[r²SCAN] Fe2OCl4 [P21/m]: net moment = 0.00 μB/formula unit